PdTiO4 [I-4m2] by r2SCANh => ΔH_f -1.74 eV atom⁻¹
scheelite-type LuVO4, Lu-site Cr by r2SCAN with HSE06 band edges => ε(3+/2+) − E_v 0.69 eV, E_c − ε(3+/2+) 3.49 eV, ε(2+/+) − E_v 0.83 eV, E_c − ε(2+/+) 3.35 eV, ε(+/0) − E_v 0.97 eV, E_c − ε(+/0) 3.21 eV
Y4Rh2Pt [R-3m] by r²SCAN => atomic volume 22.8 Å³ per atom
C10H8CuN2O6V2 [P-1] by r2SCAN+rVV10 => nearest-neighbour H–C distance 1.08 Å, nearest-neighbour N–C distance 1.33 Å, nearest-neighbour V–O distance 1.61 Å, nearest-neighbour Cu–O distance 1.90 Å
La2NiGe3 [P6/mmm] by r²SCAN => calculated bandgap energy 0.00 eV; vs experiment: La2NiGe3 (AlB2-derived hexagonal): band gap 0 eV (a metal, no gap)
VSSe [P63mc] by r2SCAN+rVV10 (remark: not the ground state; doubtful) => volumetric mass density 4.814 g/cm^3, ⟨d_NN⟩ 2.384 Å, cell length a 3.258 Å, c-axis length 12.16 Å, average of the 6 shortest interatomic distances from the V site 2.407 Å
K2HgSiS3Se [Cm] by HSE => effective mass of electrons 0.26 m_e
Rh2MnSb [I4/mmm], 121Sb Mössbauer spectrum by r²SCAN => Sb isomer shift δ (vs. InSb) 3.23 mm/s, e²qQ for Sb 1.75 mm/s, electric field gradient V_zz at Sb -4.00 ×10²¹ V/m², Sb-site field-gradient asymmetry parameter 0.00
RbMgScCl6 [P-31c] by r2SCAN+rVV10 => root-mean-square displacement of Rb along one axis at 298 K 0.174 Å, root-mean-square displacement of Mg along one axis at 298 K 0.159 Å, root-mean-square displacement of Sc along one axis at 298 K 0.153 Å, root-mean-square displacement of Cl along one axis at 298 K 0.195 Å
KAgCu2Cl4 [I222] by r2SCAN+rVV10 shifted to the HSE06 gap => direct absorption edge (α = 1 μm⁻¹) 4.31 eV, calculated absorption onset relative to the band gap 1.19 eV, direct absorption edge (α = 10 μm⁻¹) 4.82 eV, direct absorption coefficient at 589 nm 0.00 per μm, ideal solar cell efficiency for a 0.5 μm thick absorber with direct absorption only 0.0 %
Nb5Se2S2 [C2/m] by r²SCAN => elastic constant C11 224 GPa, elastic constant C12 78.8 GPa, elastic constant C13 82.8 GPa, elastic constant C22 234 GPa, elastic constant C23 79.0 GPa, elastic constant C33 236 GPa
fcc Pt(311) slab, 3.5 Å thick by LDA (remark: doubtful: it includes the strain energy of another functional's geometry) => surface energy 2.37 J/m2; vs experiment: Pt (Fm-3m): mean surface energy 2.28 J/m² (polycrystal)